Calculated properties

r2SCAN+rVV10 predicts that elpasolite Cs2KScCl6 has a total magnetic moment per formula unit of 0.00 μB.
vdW-DF-C09 gives PbMnWO6 (P312) (remark: another spin order may be lower) a total spin moment of 3.00 μB/formula unit.